DFT results

| Formula | Symmetry | System | Functional | Cubic force at classical thermal amplitudes (% of harmonic) | Percentage of the inverse lifetime of heat-carrying phonons due to four-phonon collisions | Coherence contribution to lattice thermal conductivity in percent |
|---|---|---|---|---|---|---|
| CaMgZnF6 | P-31c | at 300 K | DFT (r2SCAN) | 22 | 8 | 11 |
| Co3YO6 | No. 12 | for T = 600 K | r2SCAN+U | 18 | 7 | 3 |